* barium nickel tantalate [P-3m1]: r2SCAN+U unit cell volume (Z = 1) 204.0 Å³
* Mg2CuGa [P21/m]: DFT (r2SCAN) unit cell volume 138.0 Å³, number of atoms in the cell 8
* Ba3BPO3 [P63/mmc]: DFT (LDA) unit cell volume 338.2 Å³, number of formula units Z 2
* B1 calcium selenide: DFT (r2SCAN) unit cell volume 210.0 Å³, number of atoms in the cell 8
* YNi2Ge2 [I4/mmm]: DFT (r2SCAN) unit cell volume 159.2 Å³, number of atoms in the cell 10
* Pb2Sn2S3Se [R-3m]: DFT (LDA) unit cell volume (hexagonal axes) 586.1 Å³, number of atoms in the cell 24
* InAlBi2 [R-3m]: DFT (PBE) unit cell volume (hexagonal axes) 350.6 Å³, number of formula units Z 3
* cobalt(II) selenide [P63/mmc]: optB88-vdW unit cell volume 58.86 Å³, number of formula units Z 2
* Ba2Sc2O5 [Pbam]: PBE0 unit cell volume (18 atoms) 280.4 Å³
* Ti2HfSb [P4/mmm]: DFT (LDA) unit cell volume 72.20 Å³, number of formula units Z 1
* ZnIn8 [I4/mmm]: SevenNet-l3i5 (machine-learned potential) unit cell volume (Z = 2) 478.9 Å³, volume per atom 26.61 Å³
* Pb2CdO2Cl2 [C2/m]: rev-vdW-DF2 unit cell volume 306.0 Å³, number of formula units Z 2
* Ta5TiFe2 [P-4m2]: DFT (PBEsol) unit cell volume 124.5 Å³, number of formula units Z 1, volume per atom 15.56 Å³
* NaNbO3 [Pmn21]: DFT (r2SCAN) unit cell volume 236.8 Å³, number of formula units Z 4
* AgNi8In3 [R3m]: PET-OMat-S (machine-learned potential) unit cell volume (hexagonal axes) 494.9 Å³, number of atoms in the cell 36, volume per atom 13.75 Å³
* NiPt [R-3m]: DFT (PBEsol) unit cell volume (hexagonal axes) 78.05 Å³, number of formula units Z 3, volume per atom 13.01 Å³
* WTiCAl [R3m]: PET-MAD-S 1.6 (machine-learned potential) unit cell volume (hexagonal axes) 161.0 Å³, number of formula units Z 3, volume per atom 13.42 Å³
* TaNb2MoP4 [Pmm2]: DFT (r2SCAN) unit cell volume 124.4 Å³, number of formula units Z 1
* CdI2-type cobalt dibromide: r2SCAN+rVV10 unit cell volume 72.93 Å³, number of atoms in the cell 3
* Mg2Co2Ga [Immm]: DFT (r2SCAN) unit cell volume (10 atoms) 154.0 Å³
* TiTaC [I41md]: DFT (r2SCAN) unit cell volume (Z = 4) 165.0 Å³
* ordered PbHf0.5Ti0.5O3 [Pmm2]: DFT (PBEsol) unit cell volume 133.1 Å³, number of atoms in the cell 10
* CuHg2NiF8 [P-1]: r2SCAN+U unit cell volume (12 atoms) 157.6 Å³, volume per atom 13.13 Å³
* As3Sb [Pm]: DFT (PBEsol) unit cell volume (Z = 1) 93.28 Å³